{"formula": "MgLa3Fe", "sg": "Pm-3m", "xc": "r2SCAN-L", "average volume per atom [Å³ per atom]": 30.7}
{"formula": "rhombohedral Ti2ScB4N", "sg": "No. 160", "xc": "DFT-r2SCAN", "calculated electronic band gap [eV]": 0.00}
{"formula": "orthorhombic Bi2CaS4", "sg": "No. 63", "xc": "r2SCAN+rVV10", "calculated minimum direct band gap with spin-orbit coupling [eV]": 0.57}
{"formula": "triclinic Mo2KO4", "sg": "No. 2", "xc": "DFT-HSE06", "calculated direct band gap [eV]": 0.84, "ρ_calc [g/cc]": 5.13, "energy above the convex hull of competing phases [meV atom⁻¹]": -19}
{"formula": "ZrPd9In2", "sg": "P4/mmm", "xc": "DFT-r2SCAN", "average volume per atom [Å³ per atom]": 16.0}
{"formula": "tetragonal TiGeO4", "sg": "No. 119", "xc": "DFT-r2SCAN", "electron effective mass in the ab plane [mₑ]": 0.80}
{"formula": "orthorhombic Ni4Ca4Si3", "sg": "No. 63", "xc": "DFT-r2SCAN", "imaginary part of the dielectric constant due to interband transitions at 0.5 eV": 25, "imaginary part of the dielectric constant due to interband transitions at 0.75 eV": 23, "imaginary part of the dielectric constant due to interband transitions at 1 eV": 20, "imaginary part of the dielectric constant due to interband transitions at 1.25 eV": 18, "imaginary part of the dielectric constant due to interband transitions at 1.5 eV": 16, "imaginary part of the dielectric constant due to interband transitions at 2 eV": 12}
{"formula": "ZrSe2 on MoSSe", "xc": "r2SCAN+rVV10 with HSE06 band edges", "remark": "this method failed a lab check: barrier for holes", "hole barrier from MoSSe into ZrSe2 [eV]": 0.356}
{"formula": "monoclinic Y2SrS4", "sg": "No. 12", "xc": "DFT-r2SCAN", "ρ_calc [g/cc]": 3.38, "energy above the convex hull of competing phases [meV atom⁻¹]": 26, "cohesive energy per atom [eV atom⁻¹]": 5.56, "experiment": "Y2SrS4 (Th3P4 type, I-43d): density 4.2 g/cm³ (pycnometer)"}
{"formula": "monoclinic ReCe4Br5", "sg": "No. 12", "xc": "r2SCAN+U", "total magnetic moment per atom [Bohr magnetons per atom]": 0.48}
{"formula": "Th2N2Te", "sg": "I4/mmm", "xc": "DFT-r2SCAN", "average Th Bader charge [e]": 2.37, "average N Bader charge [e]": -1.73, "average Te Bader charge [e]": -1.28}
{"formula": "monoclinic GaCo4Sc4", "sg": "No. 12", "xc": "DFT-r2SCAN", "Ga-site Vzz [×10²¹ V/m²]": 11.3, "electric field gradient asymmetry η at the gallium nucleus": 0.77, "unsigned quadrupole coupling constant (QCC) of Ga [MHz]": 46.5, "Ga NQR frequency ν_NQR (highest line) [MHz]": 25.5}
{"formula": "monoclinic Ga6P3As2Sb", "sg": "No. 6", "case": "Sb_As^0 (site 1 of 2), 24-atom supercell, referenced to the pure elements", "xc": "DFT-r2SCAN", "defect formation enthalpy ΔHf [eV]": 0.68}
{"formula": "triclinic C10H8N2O8Se2V2", "sg": "No. 2", "xc": "DFT-HSE06", "maximum absolute local magnetic moment on V (atomic-sphere integration) [Bohr magnetons]": 0.69}
{"formula": "HgGa4P4Se", "sg": "R3m", "xc": "DFT-r2SCAN", "upper limit of the phonon spectrum [1/cm]": 387, "frequency of the highest longitudinal optical (LO) mode at the Γ point [1/cm]": 386, "⟨ωph⟩ [1/cm]": 218, "θD (from mean phonon frequency) [K]": 418, "maximum phonon gap [1/cm]": 59, "vibrational zero-point energy [meV atom⁻¹]": 40.5}
{"formula": "monoclinic CaCo4Te4O12Cl2", "sg": "No. 15", "xc": "DFT-HSE06", "calculated direct band gap [eV]": 4.08, "calculated band gap including spin-orbit coupling [eV]": 3.95}
{"formula": "Ga2AlN3", "sg": "Cmc21", "xc": "DFT-r2SCAN", "shear modulus [GPa]": 120, "elastic modulus [GPa]": 300}
{"formula": "triclinic Fe7H4P6O24", "sg": "No. 2", "xc": "r2SCAN+U", "ΘCW [K]": -2.8}
{"formula": "tetragonal Ca4Sb2Te", "sg": "No. 122", "xc": "r2SCAN+rVV10 and r2SCAN", "Fröhlich polaron constant α of conduction electrons": 1.31, "electron polaron binding energy Ep [meV]": 33, "electron polaron effective mass [mₑ]": 1.3, "hole Fröhlich coupling constant": 0.792, "hole polaron stabilization energy [meV]": 20, "hole polaron effective mass [mₑ]": 0.46}
{"formula": "W(110) in contact with ZrN(110) (rock salt structure)", "xc": "r2SCAN+rVV10", "W_sep [J m-2]": 4.08, "adhesion work (no more than twice the surface energy of the metal) [J m-2]": 4.08, "θc [degrees]": 88, "interfacial distance [Å]": 2.15}
{"formula": "Ni3Ir2Zn", "sg": "P-1", "xc": "DFT-r2SCAN", "electronic density of states N(EF) with SO coupling [per eV per atom]": 0.97, "atomisation energy per atom including spin-orbit effects [eV atom⁻¹]": 4.71}
{"formula": "cubic CdPdTi6", "sg": "No. 200", "xc": "SCAN+rVV10", "formation enthalpy [eV atom⁻¹]": -0.25}
{"formula": "rhombohedral Zr3C2", "sg": "No. 166", "xc": "DFT-HSE06", "average DOS within approximately ±0.2 eV of the Fermi level [states/eV per atom]": 0.332}
{"formula": "orthorhombic MgCuGe3N5", "sg": "No. 63", "xc": "DFT-r2SCAN", "total magnetic moment per atom [Bohr magnetons per atom]": 0.00}